{"formula": "C18H16CoN6O2S2", "sg": "P-1", "xc": "HSE06", "calculated band gap [eV]": 3.01}
{"formula": "Al2In3S8Tl3", "sg": "Cc", "xc": "r2SCAN+rVV10", "formation energy [eV per atom]": -0.83}
{"formula": "Ag3Br2Cl6In", "sg": "C2/m", "xc": "r2SCAN+rVV10", "magnetic moment [μB per atom]": 0.00}
{"formula": "CsO4OsRb2", "sg": "I-4m2", "xc": "r²SCAN", "mean Bader basin volume (Cs) [Å³]": 31.8, "mean Bader basin volume (Rb) [Å³]": 26.0, "mean Bader basin volume (Os) [Å³]": 20.5, "mean Bader basin volume (O) [Å³]": 16.3}